Calculated properties

- Pb₃BaO₄ [#190]: r2SCAN mean Bader basin volume V_Bader of Ba 25.3 Å3, mean Bader basin volume V_Bader of Pb 27.8 Å3, mean Bader basin volume V_Bader of O 14.8 Å3
- SrYPd2Ga2 [P-3m1]: r2SCAN ε2^inter(3 eV) 6.2, ε2^inter(5 eV) 5.2
- MnTi in contact with a-Al₂O₃: r2SCAN with HSE06 band edges (remark: a learned potential made the glass; doubtful) p-SBH 4.75 eV
- Ir₂TiSr₆O₁₂ [#12]: r2SCAN shortest Ti–O bond length 1.93 Å, shortest Ir–O bond length 1.96 Å, shortest Sr–O bond length 2.42 Å